Simulation summary

Calculations on In2Ga5P6Sb (space group #160) with evGW0@r2SCAN yield a theoretical smallest valence-to-conduction band gap at the same k-point of 0.973 eV.

With r2SCAN, we obtain for La11Cu4Si6 (space group #12) (remark: metallic, and in good metals electrons carry most of the heat) a Pugh's ratio B/G of 2.06, a longitudinal acoustic velocity of 4.03 km s⁻¹, a speed of sound (transverse waves) of 2.19 km s⁻¹, a vm of 2.44 km s⁻¹, a T_Debye of 244 K and a κ_min of 0.53 W m-1 K-1.

With r2SCAN, we obtain for bismuth ruthenate (space group #227) (remark: has imaginary modes) a largest imaginary phonon frequency of -57 cm^-1.

With r2SCAN, we obtain for GaNb3O9 (space group #26) an E_above_hull of 90 meV atom⁻¹, an energy of cohesion of 6.32 eV atom⁻¹ and a mass per unit volume of 5.21 g cm⁻³.

With r2SCAN, we obtain for CaPtInSn (space group #36) a B0 of 76 GPa.

With r2SCAN+rVV10, we obtain for YIn2SnSe4 (space group P2/m) a theoretical Eg (with SOC) of 0.00 eV.

With r2SCAN shifted to the HSE06 gap, we obtain for BaGeWO6 (space group P-31c) a photon energy hν at the 1 per micron onset of direct absorption of 4.49 eV, a theoretical onset–gap separation (E_onset − E_gap) of 0.65 eV, a photon energy hν at the 10 per micron onset of direct absorption of 4.94 eV, an α at 589 nm (direct transitions only) of 0.00 per μm and a theoretical maximum power conversion efficiency of a 0.5 μm thick solar cell from direct absorption of 0.0 %.

Calculations on Cs2RbCd2Cl7 (space group #139) with r2SCAN+rVV10 yield an effective mass of electrons in the (001) plane of 0.35 mₑ and a c-axis electron effective mass of 1.7 mₑ.

Calculations on electrons as charge carriers in In3AlN4 (space group #8) with HSE06+SOC yield a Seebeck coefficient S at T = 900 K and doping concentration 1e+18 cm⁻³ of -395 μV K⁻¹, a Seebeck coefficient S at T = 900 K and doping concentration 1e+19 cm⁻³ of -207 μV K⁻¹ and a Seebeck coefficient S at T = 900 K and doping concentration 1e+20 cm⁻³ of -73 μV K⁻¹.

With PBEsol, we obtain for IrAsTe (space group #31) a shear modulus (VRH average) of 82.33 GPa, an E_VRH of 208.4 GPa, a Poisson's ratio (Hill) of 0.266, a polycrystalline longitudinal sound velocity of 4.903 km s⁻¹, a speed of sound (shear waves, polycrystal) of 2.769 km s⁻¹ and a θD from the mean sound velocity of 335.9 K.

With HSE06, we obtain for a (100)-oriented rutile nickel(II) fluoride surface (space group #136) (outermost layer F, subsurface Ni, from the bulk band edges) a surface IP of 9.57 eV.

Calculations on C38H38O4 (space group #2) with r2SCAN+rVV10 yield an energy offset between the first and second valence bands of 0.07 eV.

With r2SCAN with HSE06 band edges, we obtain for a Cu monovacancy in CuBO2 (space group #122) (remark: further charges may be stable; Its formation energy is below zero at every Fermi level, so either the crystal takes up this defect in bulk, or a competing phase that would limit it isn't listed) a FWHM at 300 K of the luminescence from electron capture by a centre of charge 0 of 0.61 eV.

With r2SCAN+rVV10 shifted to the HSE06 gap, we obtain for BaCuSbSe3 (space group #55) a real part of the refractive index for E ∥ a at 589 nm of 3.23, a refractive index for 589 nm light polarised parallel to the b-axis of 3.20 and a nc(589 nm) of 3.24.

With r2SCAN+U, we obtain for Bi2FeTiO6 (space group #1) a V/N of 12.9 A^3/atom.

With r2SCAN, we obtain for Ca2LaNbO6 (space group C2/m) a conduction-band effective mass of 0.93 mₑ.